Computed values

Crystal  Symmetry  Case  Functional  Remark  Result
GeSb2Te4  R3m  As on Ge's site, in the growth that favours it most  r2SCAN+rVV10 with HSE06 band edges  further charges may be stable  formation energy with Fermi level in mid gap 0.66 eV
In2GaBi3  Cm, #8  -  hybrid DFT (HSE06)  -  formation energy 0.04 eV per atom
AgInSeS  I212121, #24  valence-band holes  HSE06 + spin-orbit coupling  -  highest power factor over relaxation time (300 K) 8.7 ×10¹⁰ W/(m K² s); highest power factor over relaxation time (600 K) 29 ×10¹⁰ W/(m K² s); highest power factor over relaxation time (900 K) 47 ×10¹⁰ W/(m K² s)
As16Ge50Se34 glass  -  -  r2SCAN with HSE06's shift  a learned potential made the glass; this method failed a lab check: Tauc gap, between like materials  calculated Tauc gap 0.437 eV
SrCuAgSb2  I-4m2, #119  -  r2SCAN+rVV10  -  formation energy -0.42 eV per atom
Cs2Hf3O6(O2)  P21/m  -  r2SCAN0  -  formation energy -3.00 eV per atom
stannite-type CuZn2GaS4  -  Al atom occupying a Zn lattice site (Al_Zn), in the growth that favours it most  r2SCAN with HSE06 band edges  -  formation energy with Fermi level in mid gap 0.30 eV
LaY2Ir9  R-3m, #166  -  DFT (r2SCAN)  -  width of hyperbolic range 0.00 eV; mean interband ε2 from 800 to 2500 nm 60
C6H7N3O3  P212121, #19  H vacancy (V_H), site 4a at 0.05 0.38 0.37  r2SCAN+rVV10 with HSE06 band edges  -  zero phonon line (hole capture at charge -1) 2.99 eV; relaxation energy (hole capture at charge -1) 1.13 eV; mean phonon energy (hole capture at charge -1) 62 meV; classical barrier to nonradiative capture (hole capture at charge -1) 0.77 eV; emission peak if radiative (hole capture at charge -1) 1.87 eV; emission width at 300 K (hole capture at charge -1) 0.68 eV
NaTl2WF6  C2/m  -  hybrid DFT (HSE06)  -  calculated least direct gap 1.90 eV
Ba6In2ON  Fm-3m, #225  -  DFT (PBEsol)  -  volume 32.5 Å³ per atom
cubic Sc2O3  Ia-3  temperature: 900, bands: hse06, carriers: electrons, doping: 19  AMSET without the carriers' screening of phonons (r2SCAN's bands fitted to HSE06's, with spin-orbit coupling)  -  mobility of electrons at 900 K by AMSET 4 cm²/(V s); mobility of electrons at 900 K by AMSET along the second-best axis 4 cm²/(V s); share of polar phonons in the pure crystal's scattering of electrons at 900 K 100 %; rate at which polar phonons scatter electrons in the pure crystal at 900 K 322.7 per ps; mobility with 10¹⁹ electrons per cm³ at 900 K by AMSET 4 cm²/(V s); conductivity with 10¹⁹ electrons per cm³ at 900 K by AMSET 7 S/cm
AcFeO6Br  P312, #149  on the lattice of AcFeO6I  HSE12  doubtful  largest spin moment on one atom 2.133 μB
Ru4NiRh3P4  P-43m, #215  -  SevenNet-0 (machine-learned potential)  -  bulk modulus 242 GPa
Heusler Ni2ZnGe  -  -  SOGGA  -  formation energy -0.33 eV per atom
HfSiP  P4/nmm, #129  -  DFT (r2SCAN)  -  electrons per atom (filled shells, Hf 5d) 3.2; electrons per atom (filled shells, Si 3p) 2.8; electrons per atom (filled shells, P 3p) 3.6; band centre from the Fermi level (filled shells, P 3p) -2.79 eV
TiMoCu  P4/nmm  +1.5% biaxial strain in the (100) plane, other dimensions held  DFT (r2SCAN)  -  calculated band gap 0.00 eV
Sc4CoPd3  P4/mmm, #123  -  DFT (r2SCAN)  -  field gradient Vzz (Co) 1.60 ×10²¹ V/m²; field gradient's asymmetry (Co) 0.00; quadrupole coupling size (Co) 16.3 MHz; highest NQR line (Co) 3.49 MHz
Ag5TeSe2  I4/mmm, #139  -  r2SCAN+rVV10  -  states at Fermi level with spin-orbit coupling 0.52 per eV per atom
KPb2Cl5  P21/c, #14  -  DFT (r2SCAN)  -  bulk modulus 25 GPa
CrNi6Ir  I4/mmm  -  r2SCAN + spin-orbit coupling  -  orbital moments (spins along c, Cr) 0.028 μB
6H hexagonal perovskite Ba3SrTa2O9  -  -  Boltzmann equation in r2SCAN  -  mean width of the phonons, as a share of their frequency, at 300 K by the Boltzmann equation in r2SCAN 11.33 %
Ru4ZnAl5  P4/mmm, #123  -  DFT (r2SCAN)  -  nearest neighbours (Ru–Al) 2.49 Å; nearest neighbours (Zn–Al) 2.67 Å
BaAu2(SO4)4  C2/m, #12  free carriers (electrons)  HSE06 + spin-orbit coupling  The electrons are so heavy that they may hop rather than move in bands, which the calculation assumes  Seebeck coefficient at 900 K (doping 1e+18 per cm³) -814 μV/K; Seebeck coefficient at 900 K (doping 1e+19 per cm³) -615 μV/K; Seebeck coefficient at 900 K (doping 1e+20 per cm³) -417 μV/K; Seebeck coefficient at 900 K (doping 1e+21 per cm³) -217 μV/K
FePtO4  I41md, #109  -  r2SCAN+U  -  net magnetic moment 0.17 μB per atom
BaSr4Au2O8  I4/mmm, #139  at 600 K  DFT (r2SCAN)  -  lattice thermal conductivity within one 100 nm grain (a) 1.7 W/(m K); lattice thermal conductivity within one 100 nm grain (b) 1.7 W/(m K); lattice thermal conductivity within one 100 nm grain (c) 2.1 W/(m K)
Mg2NF  I41/amd, #141  F vacancy (V_F), in the growth that favours it most  r2SCAN with HSE06 band edges  -  formation energy with Fermi level at valence band top (charge -1) 3.64 eV
WPd5Cu4  P4/mmm, #123  -  DFT (r2SCAN)  -  formation energy -0.08 eV per atom
V2.25Nb0.75B2  P4/mbm, #127  random-alloy phase  DFT (r2SCAN)  -  volume 10.6 Å³ per atom
Ca2SiSe4  Pnma  Se on Si's site  r2SCAN+rVV10 with HSE06 band edges  further charges may be stable  zero phonon line (hole capture at charge -1) 2.03 eV; relaxation energy (hole capture at charge -1) 0.91 eV; mean phonon energy (hole capture at charge -1) 16 meV; lower bound on the Huang Rhys factor (hole capture at charge -1) 57.7; classical barrier to nonradiative capture (hole capture at charge -1) 0.34 eV; emission peak if radiative (hole capture at charge -1) 1.12 eV
tetragonal ZrO2 (001)/trigonal Te (10-10)  -  -  r2SCAN+rVV10  -  work of separation 0.344 J/m²; shortest distance across 2.85 Å; interface dipole 0.510 eV
Zr2Ag  I4/mmm, #139  -  DFT (r2SCAN)  -  reflectance (450 nm) 62 %; reflectance (550 nm) 56 %; reflectance (633 nm) 58 %; reflectance (650 nm) 58 %